Simulation summary

## Ag2KSbSe4 (I-42m)
DFT (r2SCAN) results
conventional cell volume: 462.4 Å³
number of formula units Z: 2

## SrCuOSe (P63mc)
DFT (r2SCAN) results
volume of the conventional unit cell: 158.2 Å³
number of formula units Z: 2

## YPaV2O8 (I-4m2)
DFT (r2SCAN) results
unit-cell volume (Z = 2): 323.5 Å³
volume per atom: 13.48 Å³

## SbFeO3 (Pm)
TM results
remark: not the ground state
cell volume: 65.90 Å³
number of atoms in the cell: 5
volume per atom: 13.18 Å³

## C32H26CoF6N2O6 (P-1)
r2SCAN+rVV10 results
volume of the conventional unit cell: 711.8 Å³
number of formula units Z: 1

## cubic LaAlO3 (Pm-3m)
DFT (r2SCAN) results
unit cell volume (Z = 1): 54.30 Å³

## Si2CGe (Pm)
rev-vdW-DF2 results
unit cell volume (Z = 2): 131.6 Å³

## HfSc2SrO6 (P-3m1)
PET-OMAD-S (machine-learned potential) results
conventional cell volume: 133.3 Å³
number of formula units Z: 1

## Rb2InBiBr4Cl2 (P1)
DFT-PBEsol results
volume of the unit cell (Z = 1): 370.9 Å³

## PtS2 (P-3m1)
DFT (LDA) results
unit cell volume (3 atoms): 49.61 Å³

## TiScMnO5 (P21/c)
r2SCAN+U results
unit cell volume (Z = 4): 386.2 Å³

## Ti2CaSrO6 (I-42m)
DFT-PBEsol results
volume of the conventional unit cell: 229.7 Å³
number of atoms in the cell: 20

## NbTiO4 (P-421m)
MACE-MPA-0 (machine-learned potential) results
cell volume V (Z = 2): 138.3 Å³
volume per atom: 11.53 Å³

## VNbSc2O7 (Cm)
SOGGA results
volume of the conventional unit cell (Z = 2): 290.8 Å³

## Cs2S2O6 (P63mc)
DFT-PBE results
cell volume V (Z = 2): 451.6 Å³

## AlGa3B2N6 (Amm2)
rev-vdW-DF2 results
cell volume V (24 atoms): 302.7 Å³

## GeReO4 (I41md)
DFT (r2SCAN) results
cell volume: 248.2 Å³
number of atoms in the cell: 24

## P-AuBr
PET-OMAD-S+D3(BJ) (machine-learned potential) results
cell volume: 196.4 Å³
number of formula units Z: 4

## ordered Si0.5Sn0.5 (Pmma)
SevenNet-0 (machine-learned potential) results
cell volume V: 88.17 Å³
number of atoms in the cell: 4

## ZrRuP (Pnma)
DFT-PBEsol results
cell volume: 179.5 Å³
number of formula units Z: 4

## ZrNi2ZnO5 (Pc)
r2SCAN+U results
unit cell volume (72 atoms): 756.7 Å³

## ZnFe2B2 (Cmmm)
MACE-MPA-0 (machine-learned potential) results
cell volume: 91.19 Å³
number of atoms in the cell: 10

## delta-CsPbI3 (Pnma)
PBE+D3 results
unit-cell volume: 891.6 Å³
number of atoms in the cell: 20
volume per atom: 44.58 Å³

## CdLaPS (R-3m)
DFT-PBEsol results
cell volume (hexagonal axes): 574.9 Å³
number of atoms in the cell: 24